Simulation summary

At the LDA level, orthorhombic Nb5Ir intermetallic (Cmmm) shows a volume of the conventional unit cell of 200.6 Å³ and a number of atoms in the cell of 12.

According to GGA-PBEsol, Ba2SrAg3In9 (Fmm2) has a volume of the conventional unit cell of 1609 Å³ and a number of formula units Z of 4.

According to r²SCAN, CsCl-type RhZn has a volume of the conventional unit cell (Z = 1) of 26.60 Å³.

At the r²SCAN level, monoclinic Cu2HgSnSeS2Te (Cm) shows a volume of the conventional unit cell of 388.2 Å³ and a number of formula units Z of 2.

At the PET-OMat-S (machine-learned potential) level, monoclinic scandium indium gallium nitride Sc2InGa2N5 (C2/m) shows a volume of the conventional unit cell (20 atoms) of 224.5 Å³ and a volume per atom of 11.22 Å³.

According to MEAM (force field), CrCo7 (P4/mmm) has a volume of the conventional unit cell (8 atoms) of 88.60 Å³.

At the AM05 level, Cs2In2(Te4O10)(TeO3)2 (P-1) shows a volume of the conventional unit cell (Z = 1) of 486.7 Å³.

At the AM05 level, Sr (Fm-3m) shows a volume of the conventional unit cell (4 atoms) of 190.8 Å³ and a volume per atom of 47.69 Å³.